Calculated properties

[r2SCAN+rVV10] TaAgCl6 (space group R-3, no. 148): energy above the ground-state hull = 0.0 meV atom⁻¹, E_coh = 3.83 eV per atom, density = 4.33 g/cc, ΔHf (incl. SOC) = -1.408 eV per atom
[DFT-r2SCAN] Cu3Ag5 (space group P4mm, no. 99): unit-cell parameter a = 2.881 Å, c = 14.57 Å